Computed values

Crystal, Space group, Functional, Result
AlIn2Sb3, Imm2, DFT (r2SCAN), unit cell volume (Z = 8) 1286 Å³
spinel CdCr2S4, Fd-3m, PBE+U, unit cell volume 1121 Å³; number of atoms in the cell 56
rock-salt NaCl, -, DFT (LDA), unit cell volume 165.1 Å³; number of atoms in the cell 8; volume per atom 20.63 Å³
Co1 Ge1 Ni1 Si1, "Pm, monoclinic", DFT-PBE, unit cell volume 102.0 Å³; number of atoms in the cell 8; volume per atom 12.75 Å³
Ho2 Lu1 Ni2, "P4/mbm, tetragonal", DFT (r2SCAN), unit cell volume 208.9 Å³; number of formula units Z 2
Br6 Cr1 Rb2 Tl1, "P2₁/c, monoclinic", r²SCAN+U+rVV10, unit cell volume 668.4 Å³; number of atoms in the cell 20; volume per atom 33.42 Å³
tantalum metal, "Im-3m, cubic", DFT-PBE, unit cell volume (2 atoms) 36.62 Å³; volume per atom 18.31 Å³
Y2PdGe, Amm2, DFT (r2SCAN), unit cell volume (8 atoms) 182.9 Å³; volume per atom 22.86 Å³
Fe3 Si1 Ta1 Ti1, "P6₃mc, hexagonal", DFT (r2SCAN), unit cell volume 155.3 Å³; number of atoms in the cell 12; volume per atom 12.94 Å³
delta-cesium tin triiodide, -, optB86b-vdW, unit cell volume (20 atoms) 865.8 Å³; volume per atom 43.29 Å³
Ba1 La4, "I4/mmm, tetragonal", DFT (r2SCAN), unit cell volume (Z = 2) 409.3 Å³
bismuth indate, "Pmc2₁, orthorhombic", SevenNet-l3i5+D3(BJ) (machine-learned potential), unit cell volume (10 atoms) 154.3 Å³